Crystal; Space group; Method; Computed band gap [eV]
SrMgZn2Ge2; P-3m1, No. 164; r2SCAN+SOC; 0.0